According to r2SCAN, TiO₂-HfO₂-Ta₂O₅-Nb₂O₅ glass (molar ratio 38.5:37.3:16.1:8.1) (remark: a learned potential made the glass) has a static dielectric constant of 20.888.

At the r2SCAN level, amorphous Sn54Ge30Ga16 oxide (remark: a learned potential made the glass) shows a static dielectric constant of 12.979.

According to r2SCAN, ZnO-In₂O₃-SnO₂ glass (34.7 mol% SnO₂ and 19.8 mol% In₂O₃, balance ZnO) (remark: a learned potential made the glass) has a static dielectric constant of 15.558.

According to r2SCAN, In₂O₃-ZnO glass (45 mol% ZnO, balance In₂O₃) (remark: a learned potential made the glass) has a static dielectric constant of 15.562.